compound  symmetry  case  method  remark  result
triclinic KB3S5  P1  -2.4% [010] uniaxial strain  G0W0+BSE  -  binding energy of the lowest Q = 0 exciton 0.940 eV; energy of the first bright exciton 3.915 eV; n(589 nm) with excitonic effects 2.114
monoclinic Bi2AlO4F  C2/m  -  HSE06+BSE  -  binding energy of the lowest Q = 0 exciton 0.488 eV; n(589 nm) with excitonic effects 2.273
triclinic CH7Ga3O  P-1  (010) in-plane biaxial strain of -3.6%  HSE06+BSE  -  binding energy of the lowest Q = 0 exciton 1.083 eV; energy of the first bright exciton 2.640 eV; n(589 nm) with excitonic effects 2.246
zircon GdVO4  -  -  HSE06+BSE  doubtful  binding energy of the lowest Q = 0 exciton 1.352 eV; n(589 nm) with excitonic effects 2.150